Simulation summary

At the PBEsol+DMFT level, AsNbSi (#129) ((110) plane strained biaxially by -2%) shows an electronic heat capacity coefficient of 1.317 mJ/(mol K²).
According to DFT-r2SCAN, Ni12Al3Sb (P4/mmm) has an energy above the convex hull of 7 meV atom⁻¹, a cohesive energy per atom of 4.66 eV/atom, a N(E_F) of 0.52 per eV per atom, a band-structure Sommerfeld coefficient γ_band of 19.7 mJ/(mol K²), a crystallographic density D_x of 8.28 g/cm3 and a ΔH_f (incl. SOC) of -0.342 eV/atom.
According to r2SCAN+rVV10, Ag–Sb–Te–Se glass (23 at.% Ag, 23 at.% Sb, 27 at.% Te and 27 at.% Se) (remark: a learned potential made the glass) has a vibrational entropy S_vib at 300 K of 5.86 k_B per atom and a zero-point energy (ZPE) of 18.5 meV atom⁻¹.
At the r2SCAN+rVV10 level, AsS2SeSn4 (#10) shows an energy above the convex hull of 90 meV atom⁻¹, a cohesive energy per atom of 3.54 eV/atom, a N(E_F) of 0.31 per eV per atom, a band-structure Sommerfeld coefficient γ_band of 5.84 mJ/(mol K²), a crystallographic density D_x of 5.89 g/cm3 and a ΔH_f (incl. SOC) of -0.305 eV/atom.
According to PBEsol+DMFT, NNi2Si2Sr (#139) (uniaxially strained by +3% along [100]) has an electronic heat capacity coefficient of 5.394 mJ/(mol K²).
According to DFT-r2SCAN, Ag2AuLa6 (#164) has an energy above the convex hull of 65 meV atom⁻¹, a cohesive energy per atom of 3.90 eV/atom, a N(E_F) of 0.92 per eV per atom, a band-structure Sommerfeld coefficient γ_band of 19.62 mJ/(mol K²), a crystallographic density D_x of 7.55 g/cm3 and a ΔH_f (incl. SOC) of -0.269 eV/atom.
At the DFT-r2SCAN level, Au2Ge2La5 (#64) shows an energy above the convex hull of 66 meV atom⁻¹, a cohesive energy per atom of 4.65 eV/atom, a N(E_F) of 0.78 per eV per atom, a band-structure Sommerfeld coefficient γ_band of 16.65 mJ/(mol K²), a crystallographic density D_x of 7.85 g/cm3 and a ΔH_f (incl. SOC) of -0.856 eV/atom.
According to PBEsol+DMFT, NiS6Ti3 (#148) has an electronic heat capacity coefficient of 10.27 mJ/(mol K²). Measurements on Ni0.3333TiS2 (alloy) find a Sommerfeld coefficient of 10 mJ/(mol K²).